DFT results

At the WC level, monoclinic InAl₅N₆ (Cm) shows a conventional cell volume of 272.0 Å³ and a number of atoms in the cell of 24.
According to PET-MAD-S 1.6 (machine-learned potential), monoclinic ordered Sn₀.₂Si₀.₈C (Cm) has a unit cell volume (20 atoms) of 227.5 Å³.